Simulation summary

According to r²SCAN, Sc6Sn2ON (Fm-3m) has a mean Bader effective charge Q_B of Sc of 1.40 e, a mean Bader effective charge Q_B of Sn of -2.35 e, a mean Bader effective charge Q_B of O of -1.59 e and a mean Bader effective charge Q_B of N of -2.11 e.

According to r2SCAN+rVV10, K2NaTlBr4 (P2/m) has a mean Bader effective charge Q_B of K of 0.84 e, a mean Bader effective charge Q_B of Na of 0.89 e, a mean Bader effective charge Q_B of Tl of 0.65 e and a mean Bader effective charge Q_B of Br of -0.80 e.

At the r²SCAN level, K3RaCu7S6 (C2/m) shows a mean Bader effective charge Q_B of K of 0.81 e, a mean Bader effective charge Q_B of Ra of 1.52 e, a mean Bader effective charge Q_B of Cu of 0.35 e and a mean Bader effective charge Q_B of S of -1.06 e.

According to r²SCAN, La2NiPdP2 (P-6m2) has a mean Bader effective charge Q_B of La of 1.61 e, a mean Bader effective charge Q_B of Ni of -0.31 e, a mean Bader effective charge Q_B of Pd of -0.61 e and a mean Bader effective charge Q_B of P of -1.15 e.

According to r²SCAN, Y5Ni2Bi (I4/mcm) has a mean Bader effective charge Q_B of Y of 1.29 e, a mean Bader effective charge Q_B of Ni of -2.17 e and a mean Bader effective charge Q_B of Bi of -2.11 e.

According to r2SCAN+rVV10, Sr3P2S8 (R-3c) has a mean Bader effective charge Q_B of Sr of 1.58 e, a mean Bader effective charge Q_B of P of 1.57 e and a mean Bader effective charge Q_B of S of -0.98 e.

At the r²SCAN level, Zr3Ni2RhAl3 (P-62m) shows a mean Bader effective charge Q_B of Zr of 1.52 e, a mean Bader effective charge Q_B of Ni of -2.22 e, a mean Bader effective charge Q_B of Rh of -3.44 e and a mean Bader effective charge Q_B of Al of 1.10 e.

At the r²SCAN level, Pb2As3O6Br (P21/m) shows a mean Bader effective charge Q_B of Pb of 1.42 e, a mean Bader effective charge Q_B of As of 1.76 e, a mean Bader effective charge Q_B of O of -1.24 e and a mean Bader effective charge Q_B of Br of -0.71 e.